Computed values

1. Al5Ag2Ca [Immm]: r2SCAN meta-GGA mean Bader effective charge Q_B of Ca 1.41 e, mean Bader effective charge Q_B of Ag -2.35 e, mean Bader effective charge Q_B of Al 0.66 e
2. ordered Cd0.6Zn0.4Se0.4Te0.6 [R3m], +1.5% isotropic strain within the (0001) plane: r2SCAN meta-GGA lowest zone-center optical phonon frequency (negative if imaginary) 24.27 1/cm
3. In2MnSe2S2 [R3m]: r²SCAN + SOC anisotropy constant K 0.054 MJ/m³, magnetocrystalline energy 0.058 meV per magnetic atom
4. AuMgSrSi2 [I-4m2]: r2SCAN meta-GGA total DOS at the Fermi energy calculated with SOC 0.23 per eV per atom
5. Bi2HoO4Cl [P4/mmm], holes: r²SCAN + SOC peak relaxation-time-normalized power factor at room temperature with S at least 100 μV K⁻¹ in absolute value 11 ×10¹⁰ W/(m K² s)
6. Ti4N3 [Cmmm], uniaxially strained by -2.25% along [010]: r2SCAN meta-GGA lowest zone-center optical phonon frequency (negative if imaginary) 214.1 1/cm
7. YGa4AlN6 [P3m1]: r2SCAN meta-GGA lowest zone-center optical phonon frequency (negative if imaginary) 34.38 1/cm, mean clamped-ion dielectric constant 5.681, mean long-wavelength refractive index 2.384, extraordinary minus ordinary refractive index -0.071
8. C22H36CdN6O10S4 [P-1]: r²SCAN+rVV10 E above hull 323 meV atom⁻¹, cohesive energy per atom 4.33 eV per atom, density 1.80 g/cm³